When C18H19I2FeN6O3S2 (Cc) is calculated with LDA+U, the largest local magnetic moment (spin contribution) is 4.154 μB.
When PoTe3Cl4 (Cm) is calculated with LDA (remark: doubtful: it relaxed to a cell whose proportions differ from the given one's by over 8%), the CBM effective mass is 0.23 m₀.
When Zn2AlO6As (P21/c) is calculated with r²SCAN+rVV10, the average volume per atom is 11.8 Å³ per atom.
We ran r2SCAN on V2ZnO4 (Fd-3m) (remark: not the ground state) and found that its formation energy is -2.39 eV per atom.
When CuBaP2O7 (P-1) is calculated with r2SCAN, the occupation n_2p per O atom is 5.1 and the mean energy of the filled oxygen 2p states measured from the valence band edge is -3.35 eV.
When Au8Pt (I4/mmm) is calculated with r2SCAN, the calculated band gap in the presence of spin-orbit coupling is 0.00 eV.
We ran r²SCAN+SOC on HfMn2Se4 (P4122) and found that its μ_orb of Hf (spins ∥ c) is -0.003 μB and its orbital moment per Hf atom (M ∥ a) is -0.003 μB.
When PdIrBaO6 (P312) ((0001)-plane biaxial strain: -2.4%, cell clamped out of plane) is calculated with MACE-MPA-0 (machine-learned potential) (remark: without LO-TO splitting), the top zone-centre optical mode is 635 cm^-1.